PBE gives In₃AlSb₃N in R3m a unit cell volume (hexagonal axes, Z = 3) of 678.6 Å³.

r²SCAN+rVV10 gives Sn₄GaSb₅ in R3m a unit cell volume (hexagonal axes) of 1126 Å³ and a number of formula units Z of 3.

PBE+D3 predicts that AlIn₅AsNSb₄ in Pm has a unit cell volume of 356.5 Å³ and a number of atoms in the cell of 12.

r²SCAN predicts that ordered TiGa₀.₂₅Al₀.₇₅ in Cmmm has a unit cell volume of 254.2 Å³ and a number of atoms in the cell of 16.

r²SCAN+rVV10 gives AgAlTe2 in I-42d a unit cell volume (16 atoms) of 483.8 Å³.

HSE06 predicts that ZnGaAlGeN4 in I-4 has a unit cell volume (16 atoms) of 177.6 Å³.

Buckingham (force field) gives fluorite TiO2 in Fm-3m a unit cell volume (Z = 4) of 111.0 Å³ and a volume per atom of 9.252 Å³.

r²SCAN+U gives Cu6InO8 in Fm-3m a unit cell volume (60 atoms) of 771.6 Å³ and a volume per atom of 12.86 Å³.

SCAN gives pseudocubic Si₃P₄ in P4̄3m a unit cell volume of 130.1 Å³ and a number of atoms in the cell of 7.

r²SCAN predicts that KCa2Sb2 in I4/mmm has a unit cell volume (Z = 2) of 374.2 Å³ and a volume per atom of 37.42 Å³.

r²SCAN predicts that Zr2Ru5AlSi2 in P4/mbm has a unit cell volume (20 atoms) of 299.4 Å³.

MACE-MPA-0+D3(BJ) (machine-learned potential) gives Bi₂STe₂ in Cm a unit cell volume (20 atoms) of 605.9 Å³ and a volume per atom of 30.29 Å³.

MS2 predicts that tetragonal dimanganese boride in I4/mcm has a unit cell volume of 109.8 Å³ and a number of atoms in the cell of 12.

PET-OMAD-S+D3(BJ) (machine-learned potential) gives Mo₂W₂TeS₃Se₄ in Pm a unit cell volume of 220.6 Å³ and a number of formula units Z of 1.

r²SCAN predicts that Ir₂LaB₂ in Fddd has a unit cell volume (40 atoms) of 613.2 Å³.

HSE06 gives La2RhIn4Si2 in I4/mmm a unit cell volume of 426.2 Å³ and a number of atoms in the cell of 18.